DFT results

Task: estimate the r2SCAN+DMFT at 600 K, paramagnetic result for triclinic BiV2O6 (P-1, No. 2).
Answer: largest instantaneous local moment along one axis by DMFT 1.57 μB and paramagnet's largest lasting local moment along one axis by DMFT 0.92 μB